Simulation summary

self-consistent phonons (a learned potential corrected by r²SCAN, on DFT's structure as the potential relaxed it when warm) run on BaAg2Te2 (No. 62), temperature: 600 finished: anharmonicity score at 600 K for classical nuclei from SCPH with an r²SCAN-corrected ML potential = 0.50